First-principles data

When Sc$_{4}$GaC$_{2}$Pb in P$\bar{6}$m2 is calculated with r²SCAN, the volumetric mass density is 5.546 g cm⁻³, the mean nearest-neighbour (NN) spacing is 2.495 Å, the length of lattice vector a is 3.359 Å, the lattice parameter c is 14.73 Å and the avg. NN distance at the Pb site (12 neighbors) is 3.302 Å.